Calculated properties

Compound  Symmetry  Case  Theory  Remark  Result
monoclinic Ag3Cd2PuO6  No. 12  -  r²SCAN+U  -  electrons per atom (filled shells, Pu 5f) 4.7; band centre from the valence band top (filled shells, Pu 5f) -2.21 eV; electrons per atom (filled shells, O 2p) 5.0; band centre from the valence band top (filled shells, O 2p) -3.02 eV
Y5Cu2Sb  I4/mcm  -  r2SCAN meta-GGA  -  electrons outside the atoms per formula unit 0.28
orthorhombic B  No. 58  at 300 K  r2SCAN meta-GGA  -  median speed (heat carriers along the worst direction) 6.4 km/s; median lifetime (heat carriers along the worst direction) 12 ps
Ba2CaSeO6  Fm-3m  -  HSEsol+SOC  -  calculated band gap 4.38 eV
tetragonal AgZn2AlTe4  No. 121  at 300 K  r²SCAN+rVV10  -  median free path (heat carriers) 150 nm; median speed (heat carriers) 1.8 km/s; median lifetime (heat carriers) 70 ps
tetragonal CeBiO2Cl2  No. 99  -  r²SCAN+U shifted to the HSE06 gap  -  refractive index at long wavelengths 2.12; electronic permittivity 4.49; refractive index at 589 nm 2.17; birefringence at long wavelengths 0.075; birefringence at 589 nm 0.081; onset of direct absorption at 1 per μm 4.61 eV
rhombohedral CoAl3O6  No. 146  -  HSE06 hybrid DFT  -  net moment 0.00 μB per atom
tetragonal Ni3P  -  -  r²SCAN+DMFT at 600 K with a fixed double counting  -  magnetic ions' share of the states at the poorer edge of the gap by DMFT, taken as 0 if there is no gap or a wide band sets it 0.00 %
monoclinic Mn5Co  No. 12  -  r2SCAN meta-GGA  -  elastic constant (C44) 106 GPa; elastic constant (C55) 81.9 GPa; elastic constant (C15) -21.9 GPa; elastic constant (C25) -1.6 GPa; elastic constant (C35) 26.5 GPa
CoZn  P4/nmm  -  r2SCAN meta-GGA  -  states at the Fermi level 0.60 per eV per atom
tetragonal Nb5ZnSb2  No. 140  -  r2SCAN meta-GGA  -  volume 18.2 Å³ per atom
trigonal LaAl2Si2  No. 164  +2% biaxial strain in the (0001) plane  r2SCAN meta-GGA  -  density of states within about 0.2 eV of the Fermi level 0.357 states/eV per atom; energy relative to the unstrained cell 6.418 meV/atom; mean in-plane stress, positive in tension 2.289 GPa
orthorhombic CsDySiS4  No. 19  -  r²SCAN+rVV10  4f levels left out  calculated least direct gap 3.28 eV
tetragonal Rb2AlHF4  No. 123  -  r2SCAN meta-GGA  -  mean Bader charge (Rb) 0.91 e; mean Bader charge (Al) 2.57 e; mean Bader charge (H) -0.79 e; mean Bader charge (F) -0.90 e
hexagonal Tb3Ni13B2  No. 191  -  r2SCAN meta-GGA  -  shear modulus 82.7 GPa; Young's modulus 214 GPa; Poisson ratio 0.29; density 9.30 g/cm³; hydrostatic bulk modulus 170 GPa; universal anisotropy index 0.05
orthorhombic Sr2Si  Pnma  Er on Sr's site, site 4c at 0.15 0.25 0.58  HSE06 hybrid DFT  further charges may be stable; 4f levels left out  transition level above valence band (+1/0) 0.82 eV; transition level below conduction band (+1/0) 0.00 eV